DFT results

Q: What does HSE06 hybrid DFT give for orthorhombic CsAuS (Cmcm)?
A: The conventional cell volume (Z = 4) is 423.2 Å³.